Computed values

orthorhombic SnGaIn2HgP5 (space group C2221) was studied in r2SCAN+rVV10, where its magnetic moment equals 0.00 μB/formula unit.

Y6FeNi (space group P21/m) was studied in DFT (r2SCAN), where its total spin moment equals 0.00 μB per formula unit.

Within DFT (r2SCAN), monoclinic Ti4ScN4 (space group C2/c) is found to have a magnetic moment per formula unit of 0.00 μB.

Within DFT (r2SCAN), Mn4CoGa (space group P42/mmc) is found to have a magnetic moment of 0.00 μB per formula unit.

ScRh4In3 (space group I4/mmm) was studied in DFT (r2SCAN), where its total magnetic moment per formula unit equals 0.00 μB.

monoclinic Mn3Sm2Sb4S12 (space group C2/m) was studied in LAK (remark: in its own antiferromagnetic order; 4f moments left out), where its magnetic moment equals 0.00 μB per formula unit.

Within DFT (PBE), cubic In2BaO4 (space group Fd-3m) is found to have a total magnetic moment per formula unit of 0.00 μB.

monoclinic Mn3LiO2F6 (space group P21/c) was studied in DFT (r2SCAN) (remark: another spin order may be lower), where its net moment per formula unit equals 12.0 μB.